First-principles data

P42/mnm V8N(110) on Cmce Ba2PdF6(100), fit 2 was studied in r²SCAN+rVV10 with HSE06 band edges (remark: this method failed a lab check: a barrier's change between two metals on one substrate), where its electron barrier equals 1.28 eV and its hole barrier equals 2.74 eV.

The 121Sb Mössbauer spectrum of GeSbCl (P2/m) was studied in r²SCAN+rVV10, where its isomer shift against InSb (Sb) equals -2.77 mm/s, its quadrupole coupling (Sb) equals 7.82 mm/s, its field gradient Vzz (Sb) equals -17.8 ×10²¹ V/m² and its field gradient's asymmetry (Sb) equals 0.00.

Within r²SCAN with the coupling to phonons, Tb3Al (Pm-3m) is found to have a Sommerfeld coefficient γ in r2SCAN of 18.46 mJ/(mol K²).

A neutral In antisite on the Pt site (InPt) in PtPd2In (P4/mmm) (32 atoms/cell) was studied in DFT (r2SCAN), where its mean outward shift of the defect site's first shell of neighbours equals 0.018 Å and its largest shift of a host atom equals 0.126 Å.

orthorhombic ZnGeN2 (Pna21) (+2% uniaxial strain along [001]) was studied in DFT (r2SCAN), where its longest distance from Ge to its first shell of neighbours equals 1.882 Å and its mean transverse strain equals -0.395 %.

CaPd6Pt6 (Immm) was studied in DFT (r2SCAN), where its interband ε2 (0.5 eV) equals 137, its interband ε2 (0.75 eV) equals 80, its interband ε2 (1 eV) equals 54, its interband ε2 (1.25 eV) equals 41, its interband ε2 (1.5 eV) equals 28 and its interband ε2 (2 eV) equals 17.

TiTaAu4 (P4/mmm) was studied in DFT (r2SCAN), where its log moment slope with log volume equals 1.34 and its hydrostatic bulk modulus equals 162 GPa.

BaSrVF6 (P-31c) was studied in r²SCAN+U, where its shear modulus equals 16.2 GPa, its Young's modulus equals 44.1 GPa, its Poisson ratio equals 0.36, its density equals 3.92 g/cm³, its hydrostatic bulk modulus equals 48.8 GPa and its universal anisotropy index equals 2.2.

Mg2CrRh9 (P4/mmm) was studied in DFT (r2SCAN), where its field gradient Vzz (Mg) equals 0.13 ×10²¹ V/m², its field gradient's asymmetry (Mg) equals 0.00, its quadrupole coupling size (Mg) equals 0.615 MHz, its highest NQR line (Mg) equals 0.185 MHz, its field gradient Vzz (Cr) equals -0.75 ×10²¹ V/m² and its field gradient's asymmetry (Cr) equals 0.00.

Within hybrid DFT (HSE06), K5Ag6TbCu2F32 (P2) is found to have a density of 3.75 g/cm³ and an energy above competing phases of 21 meV/atom.

Within DFT (r2SCAN), K2BiMoO4(PO4) (Ibca) is found to have a highest polar longitudinal frequency of 1105 cm-1.

Within r²SCAN+rVV10, ordered Sn0.5Ge0.5Se2 (I-4) is found to have a magnetic moment of 0.0 μB per atom.